DFT results

Calculations on Co4Ni3Pd [P-6m2] with PBEsol+DMFT yield an electronic specific heat coefficient C_el/T of 169.12 mJ/(mol K²).

With PBEsol+DMFT, we obtain for PtRu [P4/nmm] an electronic specific heat coefficient C_el/T of 4.838 mJ/(mol K²).

Calculations on TaRu3 [P-6m2] with DFT (r2SCAN) yield a formation energy relative to the convex hull of 311 meV/atom, an E_coh per atom of 6.67 eV/atom, a N(E_F) of 0.95 per eV per atom, a band value of the electronic specific heat coefficient of 8.96 mJ/(mol K²), a density ρ of 13.73 g/cm^3 and a formation energy with SOC of 0.038 eV/atom.

With DFT (r2SCAN), we obtain for GaPdScZn [F-43m] a formation energy relative to the convex hull of 79 meV/atom, an E_coh per atom of 3.74 eV/atom, a N(E_F) of 0.31 per eV per atom, a band value of the electronic specific heat coefficient of 2.88 mJ/(mol K²) and a density ρ of 7.57 g/cm^3.

Calculations on AgAuBaPd [R3m] with DFT (r2SCAN) yield a formation energy relative to the convex hull of 90 meV/atom, an E_coh per atom of 3.58 eV/atom, a N(E_F) of 0.40 per eV per atom, a band value of the electronic specific heat coefficient of 3.80 mJ/(mol K²), a density ρ of 8.83 g/cm^3 and a formation energy with SOC of -0.470 eV/atom.

With PBEsol+DMFT, we obtain for Hf5Ru [P4/mmm] an electronic specific heat coefficient C_el/T of 13.566 mJ/(mol K²).

With DFT (r2SCAN), we obtain for Au4La2Pt3 [Fmmm] a formation energy relative to the convex hull of 3 meV/atom, an E_coh per atom of 5.13 eV/atom, a N(E_F) of 0.40 per eV per atom, a band value of the electronic specific heat coefficient of 8.37 mJ/(mol K²), a density ρ of 15.19 g/cm^3 and a formation energy with SOC of -0.828 eV/atom.

With PET-MAD, harmonic, at constant volume, on a structure that the potential relaxed and DFT didn't, we obtain for O5Pt2Se [Cmcm] a constant-volume heat capacity C_V at 298 K (MLIP, harmonic approximation) of 148.8 J/(mol K).